Computed values

Calculations on tetragonal Cr4CdCuO8 [I-4m2] with r2SCAN+U yield an E above hull of 16 meV per atom and a D_calc of 5.61 g/cm³.

Calculations on amorphous Al0.52Si0.48O0.91N0.56 with r2SCAN (remark: a learned potential made the glass) yield a ΔE_f of -2.231 eV/atom.